Computed values

* C2H3CuN4 [P21/c]: DFT (r2SCAN) r2SCAN band gap without spin-orbit coupling 2.41 eV
* Tl3Zn2Cl2F5 [I4/mmm]: DFT (r2SCAN) r2SCAN band gap without spin-orbit coupling 3.12 eV
* KPaTiO5 [C2/c]: DFT (r2SCAN) r2SCAN band gap without spin-orbit coupling 3.74 eV
* Tl3BS4 [C2]: DFT (r2SCAN) r2SCAN band gap without spin-orbit coupling 1.66 eV
* AgBiCr4O14 [I4]: DFT (r2SCAN) r2SCAN band gap without spin-orbit coupling 2.04 eV
* BaAl2SnS6 [C2/c]: DFT (r2SCAN) r2SCAN band gap without spin-orbit coupling 1.05 eV
* C9H21ClF3N3Si [R3c]: DFT (r2SCAN) r2SCAN band gap without spin-orbit coupling 5.85 eV
* C7H8N2OS2 [P-1]: DFT (r2SCAN) r2SCAN band gap without spin-orbit coupling 1.96 eV
* Rb2Li2P2Se6 [C2/m]: DFT (r2SCAN) r2SCAN band gap without spin-orbit coupling 1.69 eV
* Rb3Mg2SnBr9 [P-3m1]: DFT (r2SCAN) r2SCAN band gap without spin-orbit coupling 2.80 eV
* C6H6ClO2PSn [P-1]: DFT (r2SCAN) r2SCAN band gap without spin-orbit coupling 3.86 eV
* Ca2GaVO6 [P21/c]: DFT (r2SCAN) r2SCAN band gap without spin-orbit coupling 2.20 eV
* TlCa2TaO6 [R3]: DFT (r2SCAN) r2SCAN band gap without spin-orbit coupling 2.99 eV